{"formula": "Sc₂S₃(010) slab", "sg": "No. 70", "case": "outermost layer Sc₂S₃, subsurface Sc₂S₃", "xc": "DFT (r2SCAN)", "outward shift δz of outer Sc atoms with respect to mid-slab [Å]": -0.14}
{"formula": "HoRh2Si2", "sg": "I4/mmm", "case": "(101) surface, ending in half a plane of Ho over Rh", "xc": "DFT (r2SCAN)", "outward shift δz of outer Ho atoms with respect to mid-slab [Å]": -0.28}
{"formula": "Bi₂GaIn(001) slab", "sg": "No. 122", "case": "outermost layer half a layer of Bi, subsurface InGa", "xc": "r²SCAN+rVV10", "outward shift δz of outer Bi atoms with respect to mid-slab [Å]": 0.09}
{"formula": "C₁₂H₈Ca₂O₆(011) slab", "sg": "No. 14", "case": "outermost layer O (out of HO), subsurface H, H (out of HO) and O", "xc": "r²SCAN+rVV10", "outward shift δz of outer O atoms with respect to mid-slab [Å]": -0.80}
{"formula": "Ba5Ru2O9(O2)", "sg": "C2/c", "case": "(010) surface, ending in Ba (out of Ba3Ru2) over O, 4 O, Ba2Ru2 (out of Ba3Ru2) and 2 O", "xc": "DFT (r2SCAN)", "outward shift δz of outer Ba atoms with respect to mid-slab [Å]": -0.34}